| crystal | space group | case | theory | remark | surface energy [J m⁻²] |
|---|---|---|---|---|---|
| Ca12Ga8Al3Si12AsN36 | P1 | (010) surface | r²SCAN | - | 1.39 |
| Li2ZrF6 | P-31m | (10-10) surface, ending in LiF2 over ZrF2 | r²SCAN | - | 0.36 |
| Ni2MnAl | Fm-3m | (210) surface | r²SCAN | - | 2.22 |
| thallium yttrium protactinium oxide TlY$_2$Pa$_3$O$_{12}$ | No. 164 | (0001) surface | r²SCAN | may be polar | 0.88 |
| strontium indium germanide Sr$_3$In$_4$Ge$_2$ | No. 12 | (110) surface, film 17.2 angstroms in thickness | PET-OMat-S (machine-learned potential) | - | 0.57 |
| lanthanum copper rhodium germanide LaCuRhGe$_2$ | No. 119 | (100) surface, film 8.4 angstroms in thickness | HSE03 | doubtful: it includes the strain energy of another functional's geometry | 1.21 |
| scandium rhodium oxide Sc$_3$RhO$_6$ | No. 148 | (0001) surface | r²SCAN | - | 1.57 |
| terbium iridium silicide TbIrSi | No. 62 | (201) surface | GGA-PBEsol | - | 1.61 |
| calcium bismuth telluride CaBiTe$_4$ | No. 164 | (01$\bar{1}$2) surface | r²SCAN | - | 0.34 |
| CuGa$_2$AsSe$_2$ | No. 119 | (116) surface, terminated by CuGa$_2$AsSe$_2$ over CuGa$_2$AsSe$_2$ | r²SCAN | - | 0.51 |
| (100) Cu2ZnTiTe4 surface | P-42m | - | r²SCAN | may be polar | 0.50 |
| Y2RhGa3 | P63/mmc | (10-10) surface, 4.7 Å film | r2SCAN+rVV10 | - | 1.36 |
| Y2RhZn6 | P-3m1 | (11-20) surface, 8.4 Å film | GGA-PBEsol | - | 1.40 |
| Hf-Co-Zn compound Hf$_5$Co$_4$Zn | No. 123 | (110) surface, film 6.7 angstroms in thickness | GGA-PBEsol | - | 1.87 |
| lithium bismuth sulfide Li$_2$BiS$_3$ | No. 2 | (101) surface | r²SCAN | - | 0.32 |
| scandium hafnium carbide ScHf$_5$C$_6$ | No. 12 | (010) surface, film 4.9 angstroms in thickness | r²SCAN | - | 3.97 |
| gadolinium palladium silicide GdPdSi$_3$ | No. 107 | (110) surface | r2SCAN+rVV10 | - | 1.30 |
| chalcopyrite CdSiSb$_2$ | - | (211) surface | r2SCAN+rVV10 | - | 0.70 |
| lanthanum indium telluride LaInTe | No. 129 | (110) surface | r2SCAN+rVV10 | - | 0.63 |
| lanthanum manganese carbide La$_{11}$Mn$_3$C$_{18}$ | No. 148 | (11$\bar{2}$0) surface, terminated by half a layer of La over 3 C | r²SCAN | - | 1.17 |
| manganese iron silicide Mn$_2$FeSi | No. 216 | (331) surface | r²SCAN | - | 2.21 |
| rubidium lithium gallium fluoride Rb$_2$LiGaF$_6$ | No. 225 | (111) surface | r²SCAN | - | 0.35 |
| barium gold phosphide Ba$_2$AuP | No. 166 | (11$\bar{2}$0) surface, film 13.9 angstroms in thickness | r2SCAN+D3(BJ) | doubtful: it includes the strain energy of another functional's geometry | 0.70 |
| RuPt2Ni2Al5 | P4mm | (110) surface, 8.5 Å film | GGA-PBEsol | - | 1.66 |